Compound & Symmetry & System & Method & Remark & Result \\
\hline
ordered Mg$_{0.75}$Zn$_{0.25}$O & No. 65 & H at an interstitial site ($\mathrm{H_{i}}$), growth conditions giving the lowest defect formation energy & r2SCAN with HSE06 band edges & - & E$_f$(q = 0, E$_F$ = E$_{VBM}$) 4.25 eV; E$_f$(q = -1, E$_F$ = E$_{VBM}$) 8.16 eV \\
BiInS$_3$ & No. 62 & vanadium-for-In substitution, growth conditions giving the lowest defect formation energy & r2SCAN+rVV10 with HSE06 band edges & - & E$_f$(q = +2, E$_F$ = E$_{VBM}$) -0.94 eV; E$_f$(q = +1, E$_F$ = E$_{VBM}$) -0.28 eV; E$_f$(q = 0, E$_F$ = E$_{VBM}$) 0.52 eV; E$_f$(q = -1, E$_F$ = E$_{VBM}$) 2.16 eV \\
C17H16N2 & P-1 & P on N's site, site 2i at 0.17 0.87 0.19, in equilibrium with the phases into which the crystal would decompose & r2SCAN+rVV10 with HSE06 band edges & - & E$_f$(q = 0, E$_F$ = E$_{VBM}$) 1.11 eV \\
Ca$_5$Ga$_2$Sb$_6$ & No. 55 & Sb-site vacancy ($\mathrm{V_{Sb}}$), Wyckoff site 4h, x = 0.02, y = 0.4, z = 0.5, growth conditions giving the lowest defect formation energy & r2SCAN+rVV10 with HSE06 band edges & further charges may be stable & E$_f$(q = +1, E$_F$ = E$_{VBM}$) 0.78 eV; E$_f$(q = 0, E$_F$ = E$_{VBM}$) 0.88 eV; E$_f$(q = -1, E$_F$ = E$_{VBM}$) 0.96 eV \\
La2O2Te & I4/mmm & Zr on La's site, in the growth that favours it most & r2SCAN with HSE06 band edges & - & E$_f$(q = +1, E$_F$ = E$_{VBM}$) -1.06 eV; E$_f$(q = 0, E$_F$ = E$_{VBM}$) 0.77 eV; E$_f$(q = -1, E$_F$ = E$_{VBM}$) 3.50 eV \\
C13H20N2O & P-1 & O vacancy, in equilibrium with the phases into which the crystal would decompose & r2SCAN+rVV10 with HSE06 band edges & further charges may be stable & E$_f$(q = 0, E$_F$ = E$_{VBM}$) 1.77 eV; E$_f$(q = -1, E$_F$ = E$_{VBM}$) 4.94 eV; E$_f$(q = -2, E$_F$ = E$_{VBM}$) 10.95 eV \\
orthorhombic O$_{12}$P$_2$WZr$_2$ & - & native O interstitial ($\mathrm{O_{i}}$), growth conditions giving the lowest defect formation energy & r2SCAN with HSE06 band edges & - & E$_f$(q = +2, E$_F$ = E$_{VBM}$) 1.78 eV; E$_f$(q = +1, E$_F$ = E$_{VBM}$) 1.42 eV; E$_f$(q = 0, E$_F$ = E$_{VBM}$) 2.58 eV; E$_f$(q = -1, E$_F$ = E$_{VBM}$) 5.25 eV; E$_f$(q = -2, E$_F$ = E$_{VBM}$) 8.21 eV \\
AlK$_2$LiP$_2$ & No. 72 & native P interstitial ($\mathrm{P_{i}}$), growth conditions giving the lowest defect formation energy & r2SCAN with HSE06 band edges & - & E$_f$(q = +2, E$_F$ = E$_{VBM}$) 1.10 eV; E$_f$(q = +1, E$_F$ = E$_{VBM}$) 1.14 eV; E$_f$(q = 0, E$_F$ = E$_{VBM}$) 1.97 eV; E$_f$(q = -1, E$_F$ = E$_{VBM}$) 3.31 eV \\